First-principles data

Calculations on Na on Cs's site in CsNO2 (P3121) (in equilibrium with the phases into which the crystal would decompose) with r2SCAN with HSE06 band edges yield a defect formation energy with EF halfway between the VBM and CBM of 1.05 eV. With r2SCAN meta-GGA, we obtain for BiCaO3 (No. 146) an electron effective mass m* of 8.10 m_e. With r2SCAN meta-GGA, we obtain for Ca3Na3P2Sb (No. 189) (on the lattice of Na3Sr3P2Sb) a lowest zone-center optical phonon frequency (negative if imaginary) of -25.35 cm^-1. With r2SCAN and r2SCAN+rVV10, we obtain for YNa3Br6 (No. 14) a frequency of the highest polar LO mode of 241 cm^-1. Calculations on MnCu2SiSe4 (No. 121) with DFT (PBEsol) yield a total magnetic moment per atom of 0.62 μB per atom. With r2SCAN meta-GGA, we obtain for MgInSn (I4mm) (remark: elastically unstable) a C11 of 61.2 GPa, a C12 of 39.4 GPa, a C13 of 40.2 GPa, a C33 of 50.0 GPa, a C44 of -25.5 GPa and a C66 of 5.0 GPa. With r2SCAN meta-GGA, we obtain for Pt2RhTa (No. 123) an electronic density of states at the Fermi level N(EF) of 0.19 per eV per atom. Calculations on GaBeI3 (No. 40) with r2SCAN+rVV10 yield an E_f of -0.45 eV atom⁻¹. With r2SCAN meta-GGA, we obtain for Au2RbCs4H (No. 12) an E_f of -0.21 eV atom⁻¹. Calculations on Yb2O2CN2 (No. 164) with HSE06 hybrid DFT yield a theoretical electronic band gap of 4.01 eV. With r2SCAN shifted to the HSE06 gap with spin–orbit coupling, we obtain for Pb3RaSe4 (No. 65) a n(0) of 3.74, a high-frequency dielectric constant of 14.0, a refractive index at 589 nm of 4.38, a long-wavelength birefringence of 0.036, a double refraction for 589 nm light of 0.155 and a direct absorption onset at α = 1 μm⁻¹ of 0.81 eV. With r2SCAN+rVV10, we obtain for Sn2UTl3S6 (No. 12) an electron density-of-states effective mass of 6.4 m_e, an effective density of states for electrons at T = 300 K of 4.1e+20 cm⁻³, a spacing of the two lowest conduction bands in the spin channel of the CBM of 0.01 eV, an effective mass (holes) of 1.1 m_e, a valence band DOS mass of 4.3 m_e and a hole effective density of states (Nv) at 300 K of 2.2e+20 cm⁻³.